{"compound": "Ti4Zn2O", "space_group": "C2/m", "method": "r2SCAN, from the optical spectrum", "plasma frequency ωp of the free electrons [eV]": 2.35}